DFT results

* beta-LiGaO2: DD-RSH-CAM with spin-orbit coupling theoretical electronic band gap 7.16 eV [experiment: band gap 5.6 eV (orthorhombic)]
* K4Na5Lu9O18 (space group P-3m1): r2SCAN static dielectric constant for point-charge screening 13.3
* cubic Rb2NaScI6 (space group No. 225): an optimally tuned hybrid (PBE-based, with a spin-orbit correction) theoretical Eg^dir − Eg (optimally tuned hybrid) 0.00 eV
* tetragonal NiPdSi2 (space group No. 129), NSP calculation: r2SCAN bulk elastic modulus 173 GPa